GGA-PBEsol gives In3BP3Sb (Amm2, #38) a volume of the conventional unit cell of 373.5 Å³, a number of formula units Z of 2 and a volume per atom of 23.34 Å³. r²SCAN predicts that hexagonal tantalum diboride has a cell volume V of 27.42 Å³ and a number of atoms in the cell of 3. r²SCAN gives Th3AgAsO5 (P4/nmm, #129) a unit cell volume (Z = 2) of 322.4 Å³. GGA-PBEsol predicts that IrAgCu2 (I-4m2) has a conventional cell volume (Z = 2) of 107.5 Å³. PET-OMat-S (machine-learned potential) predicts that NbZrHfN3 (P3m1, #156) has a unit cell volume (Z = 1) of 69.67 Å³ and a volume per atom of 11.61 Å³. MACE-MPA-0+D3(BJ) (machine-learned potential) gives BiSb3SeTe5 (Cm) a unit cell volume (20 atoms) of 615.3 Å³ and a volume per atom of 30.77 Å³. AM05 predicts that Cs2SeF4Cl2 (I4/m) (remark: doubtful) has a conventional cell volume (18 atoms) of 539.4 Å³ and a volume per atom of 29.97 Å³. r²SCAN gives SiO2 (silica) (Ia-3d, #230) a conventional cell volume (Z = 48) of 2481 Å³. BEEF-vdW predicts that B33 ZrNi (Cmcm) has a cell volume V of 135.7 Å³, a number of atoms in the cell of 8 and a volume per atom of 16.96 Å³. EAM (force field) gives Ti3W5 (R32, #155) a cell volume (hexagonal axes, 24 atoms) of 415.9 Å³. r²SCAN+rVV10 predicts that Ca2AlSbN4 (I-4) has a conventional cell volume of 224.3 Å³ and a number of formula units Z of 2. r²SCAN+rVV10 predicts that AlSmSF4 (Pm, #6) has a unit cell volume (77 atoms) of 1075 Å³. mBEEF gives Ir4YSc (F-43m, #216) a conventional cell volume of 402.1 Å³ and a number of atoms in the cell of 24. r²SCAN predicts that Ag4Ti3 (I4/mmm, #139) has a unit cell volume of 236.5 Å³, a number of formula units Z of 2 and a volume per atom of 16.89 Å³. r²SCAN gives TeSO4 (Ima2) a cell volume (Z = 4) of 357.1 Å³. r²SCAN+rVV10 gives Zn3AgKO4 (Cm, #8) a unit cell volume (Z = 2) of 238.5 Å³.